Crystal  Space group  System  Theory  Remark  Result
titanium gallium silicide (Ti$_{5}$GaSi$_{2}$)  No. 140  neutral titanium vacancy (14-fold site), 32 atoms per supercell, pure elements as reference  hybrid DFT (HSE06)  doubtful: it includes the strain energy of another functional's geometry  defect formation energy 2.90 eV
strontium manganese zirconium sulfide (Sr$_{2}$MnZrS$_{5}$)  No. 36  -  DFT (r2SCAN)  -  highest phonon frequency 364 cm-1; highest longitudinal phonon frequency at gamma 359 cm-1; mean phonon frequency 184 cm-1; Debye temperature of the mean phonon frequency 353 K; widest phonon gap 0 cm-1; zero point energy 34.3 meV/atom
orthorhombic Y2NiIrAl  Imm2  -  DFT (r2SCAN)  -  interband ε2 (0.5 eV) 50; interband ε2 (0.75 eV) 44; interband ε2 (1 eV) 27; interband ε2 (1.25 eV) 23; interband ε2 (1.5 eV) 20; interband ε2 (2 eV) 16
scandium ruthenium phosphide (Sc$_{6}$RuP$_{2}$)  No. 189  -  DFT (r2SCAN)  -  reflectance (450 nm) 42 %; reflectance (550 nm) 36 %; reflectance (633 nm) 45 %; reflectance (650 nm) 48 %
BaZn4O5  P1  -  DFT (r2SCAN)  -  energy of formation -1.84 eV/atom
Ru2WO6  P-421m  -  DFT (r2SCAN)  -  volume 10.8 Å³/atom
Sr2V3O8  C2/m  -  SCAN+rVV10  doubtful: it includes the strain energy of another functional's geometry  energy of formation -3.00 eV/atom
RuAsP  Pmn21  interstitial H, in the growth that favours it most  r2SCAN with HSE06 band edges  further charges may be stable  formation energy with Fermi level at valence band top (charge +1) 0.82 eV
Mg-Cu-In compound MgCu$_{2}$In  No. 225  (110)-oriented surface, 11.1 Å thin film  DFT (r2SCAN)  -  surface energy 0.96 J/m2
Zn$_{5}$Hg$_{2}$S$_{6}$Se  No. 44  -  PET-OMat-S (machine-learned potential)  -  energy of formation -0.60 eV/atom
NaNpH$_{2}$Cl$_{8}$  No. 2  -  r2SCAN+rVV10  -  quadrupole coupling size (H) 0.165 MHz; highest NQR line (H) 0.124 MHz
ZnSn0.75Ge0.25As2  I-42d  random alloy  r2SCAN+rVV10  -  volume 24.3 Å³/atom
triclinic YCuW2O8  P-1  -  GW (G₀W₀@r2SCAN)  -  quasiparticle weight at valence top 0.64; quasiparticle weight at conduction bottom 0.76
Co-Pt-Cu compound CoPtCu  No. 107  (110)-oriented surface, 11.3 Å thin film  PET-OMat-S (machine-learned potential)  -  surface energy 1.99 J/m2
Ni4Pd13Sn3  Pmm2  -  DFT (r2SCAN)  -  bulk modulus 175 GPa
V-Co-Pt compound VCo$_{4}$Pt  No. 191  -  DFT (r2SCAN)  -  states at the Fermi level 0.78 per eV per atom